DFT results

formula, space group, system, functional, result
CaBi₂O₄, C2/m, native O interstitial, r2SCAN with HSE06 band edges, no. of unpaired e⁻ (charge +2) 0.00; no. of unpaired e⁻ (charge 0) 0.00; no. of unpaired e⁻ (charge -1) 1; no. of unpaired e⁻ (charge -2) 0.00
Mg₂ZnN₂, I4/mmm, native N interstitial, r2SCAN with HSE06 band edges, no. of unpaired e⁻ (charge +1) 0.00; no. of unpaired e⁻ (charge 0) 1; no. of unpaired e⁻ (charge -1) 0.00; no. of unpaired e⁻ (charge -3) 0.00